Computed values

Si3CSn2 (space group Imm2), under biaxial strain of -1.5% in the (100) plane
functional: PET-OMAD-S (machine-learned potential)
min. optical phonon freq. at Γ (imag. as negative): 51.01 1/cm

RuAl2 (space group Fddd), uniaxially strained by +1.5% along [010]
functional: DFT-r2SCAN
min. optical phonon freq. at Γ (imag. as negative): 133.5 1/cm

Nb2S (space group P63/mmc), (0001)-oriented surface
functional: r2SCAN+D4
E_vac − EF: 5.18 eV

ScMnRuSi2 (space group I-4m2)
functional: MACE-MPA-0 (machine-learned potential)
V/N: 15.5 Å^3/atom